Computed values

formula & space group & theory & result \\
\hline
Al3InN4 & Cm & r2SCAN & volume of the conventional unit cell 185.9 Å³; number of formula units Z 2 \\
AlFeLa2O6 & R-3 & PET-OMat-S (machine-learned potential) & volume of the unit cell (hexagonal axes) 346.1 Å³; number of formula units Z 3; volume per atom 11.54 Å³ \\
NbCrYO6 & Pc & r²SCAN+U & volume of the unit cell 826.6 Å³; number of atoms in the cell 72 \\
PdPt5Ge2Si & Amm2 & PBEsol & cell volume V (Z = 2) 266.8 Å³ \\
Ir2Ni3 & R-3m & r2SCAN & unit cell volume (hexagonal axes) 186.3 Å³; number of formula units Z 3; volume per atom 12.42 Å³ \\
Al5Cu3NiFe & Cm & PBE & volume of the conventional unit cell 285.2 Å³; number of formula units Z 2 \\
fergusonite yttrium niobate & C2/c & PET-MAD-S 1.6 (machine-learned potential) & volume of the conventional unit cell (24 atoms) 295.7 Å³; volume per atom 12.32 Å³ \\
WNiF6 & R-3 & PET-OMat-S (machine-learned potential) & volume of the conventional unit cell (hexagonal axes, Z = 3) 342.5 Å³; volume per atom 14.27 Å³ \\
OsCr2O6 & P42/mnm & r²SCAN+U & unit cell volume 182.7 Å³; number of atoms in the cell 18 \\
Ag2Te4IBr & C2 & r²SCAN+rVV10 & unit cell volume 538.4 Å³; number of formula units Z 2; volume per atom 33.65 Å³ \\
Ta2Sc2Sr3BaO12 & Pn-3 & r2SCAN & unit-cell volume 533.6 Å³; number of formula units Z 2 \\
IrBa2Ge2 & C2/m & r2SCAN & cell volume V 577.6 Å³; number of formula units Z 4 \\